r2SCAN+D3(BJ) run on Li₃P (lithium phosphide) [Fm3̄m, #225] finished: cell volume = 202.9 Å³, number of atoms in the cell = 16, volume per atom = 12.68 Å³
PET-OMat-S (machine-learned potential) run on CuTlSn₂P₄ [C2, #5] finished: cell volume = 392.1 Å³, number of atoms in the cell = 16
r2SCAN+D3(BJ)-ATM run on Ce₂O₂Cl₅ [Cmmm, #65] finished: cell volume = 480.7 Å³, number of formula units Z = 2
r2SCAN run on BaTi₂Se₄ [P1̄, #2] finished: cell volume = 371.7 Å³, number of atoms in the cell = 14
r2SCAN run on NbGaF₃ [Pm3̄m, #221] finished: cell volume = 76.15 Å³, number of formula units Z = 1
PET-MAD-S 1.6 (machine-learned potential) run on Cs₂Te₃ [Immm, #71] finished: cell volume (Z = 2) = 439.1 Å³
r2SCAN run on KSr7Ir4Ta4O24 [P1] finished: cell volume = 503.6 Å³, number of formula units Z = 1
r2SCAN run on Mg2SO [Cmmm] finished: cell volume = 277.4 Å³, number of formula units Z = 4, volume per atom = 17.34 Å³
r2SCAN+rVV10 run on GaTeF [Pnnm, #58] finished: cell volume = 274.6 Å³, number of formula units Z = 4, volume per atom = 22.88 Å³
revPBE run on α-quartz SiO2 [P3121] finished: cell volume = 120.1 Å³, number of formula units Z = 3, volume per atom = 13.35 Å³
HISS run on BaNi₂Ge [P6₃/mmc, #194] finished: cell volume (8 atoms) = 161.0 Å³
LDA run on MgAgZn [I4mm, #107] finished: cell volume = 95.08 Å³, number of atoms in the cell = 6, volume per atom = 15.85 Å³
HSE06 run on BaPt₄Cd [F4̄3m, #216] finished: cell volume (24 atoms) = 467.1 Å³
r2SCAN+D3(BJ) run on Mo₂Se₃Te [Pm, #6] finished: cell volume = 134.0 Å³, number of atoms in the cell = 6
SevenNet-0 (machine-learned potential) run on ThIrAl [P-62m] finished: cell volume = 187.8 Å³, number of formula units Z = 3
PBEsol run on Sr₂MgWO₆ (strontium magnesium tungstate) [I4/m, #87] finished: cell volume = 245.8 Å³, number of formula units Z = 2